DFT results

Calculations on VMoB2 (space group P-1, #2) with PET-OMat-S (machine-learned potential) yield a total-energy difference E − E(ordered Amm2) of 14.31 meV atom⁻¹. Calculations on NaLi2Ba3SbBi2 (space group Cm) with hybrid DFT (HSE06) (remark: doubtful: it includes the strain energy of another functional's geometry) yield a total-energy difference E − E(ordered Amm2) of 2.947 meV atom⁻¹.